Simulation summary

ZrAs2O6F2 [P-3m1], at a pressure of 4 GPa by HSE06+D3 => lowest optical phonon at the zone centre (negative if imaginary) 38.58 cm⁻¹
CoNi2Al [R-3m] by DFT (PBEsol) => longitudinal speed of sound in a polycrystal 6.318 km/s, transverse speed of sound in a polycrystal 3.351 km/s, elastic Debye temperature 498.2 K
Ba4OSe2S [Imma] by r2SCAN+rVV10 => shear modulus 23.4 GPa, Young's modulus 60.0 GPa, Poisson ratio 0.28, density 5.03 g/cm³, hydrostatic bulk modulus 46.1 GPa, universal anisotropy index 0.48
Sc2TiRh5B2 [P4/mbm] by r2SCAN with spin–orbit coupling (remark: The undoped crystal's own electrons and holes change the coefficient by 10 μV/K or more up to 10²¹ per cm³ at 300 K, up to 10²¹ at 600 K and up to 10²¹ at 900 K, and the second set's often at heavier doping and lower temperature too. Those values, of which some even have their sign reversed, hang on the overlap, and on giving electrons and holes the same relaxation time. r2SCAN can close a real gap) => undoped Seebeck coefficient (300 K) -6 μV/K, undoped Seebeck coefficient (600 K) -9 μV/K, undoped Seebeck coefficient (900 K) -11 μV/K
Ni2PtSb6 [P-31m] by r2SCAN meta-GGA => field gradient Vzz (Ni) 0.61 ×10²¹ V/m², field gradient's asymmetry (Ni) 0.00, quadrupole coupling size (Ni) 2.41 MHz, highest NQR line (Ni) 1.20 MHz, field gradient Vzz (Sb) 13.7 ×10²¹ V/m², field gradient's asymmetry (Sb) 0.56
MnNiSb2 [P-3m1] by r2SCAN meta-GGA => colour CIELAB (L*) 81, colour CIELAB (a*) 0.00, colour CIELAB (b*) 7, colour CIELAB (C*) 7
Na3NpSn2Se6 [C2/m], 119Sn Mössbauer parameters by r2SCAN+rVV10 => isomer shift against CaSnO3 or SnO2 (Sn) 3.36 mm/s, quadrupole splitting (Sn) 0.02 mm/s, field gradient Vzz (Sn) -0.28 ×10²¹ V/m², field gradient's asymmetry (Sn) 0.64
Li6SeO6 [R-3] by r2SCAN meta-GGA => energy of formation -1.78 eV per atom
ordered Mg0.125Hg0.875Te [I-42m], same cell size and shape as MgCd7Te8 by r2SCAN meta-GGA => mean distance to the nearest neighbour 2.823 Å, mean distance from the Hg site to its 4 nearest neighbours 2.840 Å
Ba3AlF9 [Pnma], aluminum interstitial, at the chemical potential limit most favorable to the defect by r2SCAN with HSE06 band edges (remark: further charges may be stable) => formation energy with Fermi level at valence band top (charge +3) -14.46 eV, formation energy with Fermi level at valence band top (charge +2) -7.72 eV, formation energy with Fermi level at valence band top (charge +1) -1.77 eV, formation energy with Fermi level at valence band top (charge 0) 4.53 eV, formation energy with Fermi level at valence band top (charge -1) 11.69 eV, formation energy with Fermi level at valence band top (charge -2) 18.95 eV
ordered Cd0.25Hg0.75Se0.5S0.25Te0.25 [Cm] by HSE06 hybrid DFT => energy of mixing from CdHg3Se3Te and CdHg3S3Te in the R3m structure 2.399 meV/atom
F [R-3m], at a pressure of 4.5 GPa by PBEsol+D3 => volume 11.2 Å³ per atom
Sc2CF2 [P-3m1] by r2SCAN and r2SCAN+rVV10 => static permittivity 23.8
BaLa3Te4 [Cmmm] by r2SCAN+rVV10 => volume 35.6 Å³ per atom
SrSbS2F [P-1], O on F's site, site 2i at 0.5 0.25 1.0, in the growth that favours it most by r2SCAN+rVV10 with HSE06 band edges => formation energy with Fermi level at valence band top (charge +3) 1.13 eV, formation energy with Fermi level at valence band top (charge +1) 0.53 eV, formation energy with Fermi level at valence band top (charge -1) 2.86 eV
FeCo4 [C2/m] by r2SCAN meta-GGA (remark: metallic, and in good metals electrons carry most of the heat) => bulk over shear modulus 1.87, longitudinal sound speed 6.32 km/s, transverse sound speed 3.53 km/s, mean sound speed 3.93 km/s, Debye temperature 524 K, minimum lattice thermal conductivity 1.5 W/(m K)
Co7Ni5 [Pmm2] by PBEsol+DMFT => largest lasting moment of a d shell in the paramagnet 0.914 μB, largest instantaneous moment of a d shell 1.645 μB, mass enhancement of the quasiparticles 2.269
Mg2MnNpO8 [Cmmm] by r2SCAN meta-GGA => energy above hull 146 meV/atom, cohesive energy 5.21 eV/atom, density 5.86 g/cm³, formation energy with spin-orbit coupling -2.431 eV/atom
C4H10O [P1] by r2SCAN+rVV10 => calculated band gap 6.42 eV
Th2NpN5 [C2/c] by r2SCAN meta-GGA => mean electron mass 15.00 electron masses
gamma-TiAl [P4/mmm] by PBEsol+DMFT at 600 K with a fixed double counting => magnetic ions' share of the states at the poorer edge of the gap by DMFT, taken as 0 if there is no gap or a wide band sets it 0.00 %
Cr3NiPt12 [P4/mmm] by r2SCAN meta-GGA => states at Fermi level with spin-orbit coupling 1.19 per eV per atom, cohesive energy with spin-orbit coupling 5.06 eV/atom
YOs2Al2B [P4/mmm] by r2SCAN meta-GGA => volume 16.0 Å³ per atom
C12H14BiBr5N2 [P2_1] by r2SCAN+rVV10 => nearest neighbours (H–C) 1.08 Å, nearest neighbours (N–C) 1.34 Å, nearest neighbours (C–C) 1.37 Å, nearest neighbours (H–Br) 2.62 Å, nearest neighbours (Bi–Br) 2.83 Å
BiSbO4 [I4_1/a] by r2SCAN+D3(BJ) => lowest optical phonon at the zone centre (negative if imaginary) 66.54 cm⁻¹, mean electronic relative permittivity 5.346, long-wavelength refractive index (mean over directions) 2.312, birefringence (extraordinary less ordinary index) -0.035
Cu2MnGaSe4 [I-42m] by r2SCAN meta-GGA => highest phonon frequency 243 cm-1, mean phonon frequency 152 cm-1, Debye temperature of the mean phonon frequency 291 K, widest phonon gap 18 cm-1, zero point energy 28.2 meV/atom, isochoric specific heat at 298 K 0.334 J/(g K)
ScGaAl2O6 [C2/c] by r2SCAN meta-GGA (remark: without LO-TO splitting) => top optical phonon 812 cm⁻¹
HfSi4C5 [P3m1] by PBEsol+SOC => hole mass (harmonic mean over directions) 0.705 m_e
TlAsClF3 [P-1] by r2SCAN meta-GGA => electrons per atom (filled shells, As 4p) 1.4, band centre from the valence band top (filled shells, As 4p) -4.77 eV, electrons per atom (filled shells, Cl 3p) 5.5, band centre from the valence band top (filled shells, Cl 3p) -1.03 eV, electrons per atom (filled shells, F 2p) 5.5, band centre from the valence band top (filled shells, F 2p) -4.50 eV
ordered Sc0.25Al0.75N [Cm], zirconium atom occupying a scandium lattice site by r2SCAN with HSE06 band edges (remark: further charges may be stable) => zero phonon line (hole capture at charge 0) 4.06 eV, relaxation energy (hole capture at charge 0) 0.81 eV, mean phonon energy (hole capture at charge 0) 72 meV, lower bound on the Huang Rhys factor (hole capture at charge 0) 11.2, classical barrier to nonradiative capture (hole capture at charge 0) 3.28 eV, emission peak if radiative (hole capture at charge 0) 3.25 eV
Hf2NbSe6 [C2/m], same cell size and shape as Hf2VSe6 by DFT-LDA => density of states within about 0.2 eV of the Fermi level 0.374 states/eV per atom
Pd2ZrO6 [P-31m], calculated at 600 K by r2SCAN meta-GGA => median free path (heat carriers) 30 nm, median speed (heat carriers) 3.3 km/s, median lifetime (heat carriers) 7.1 ps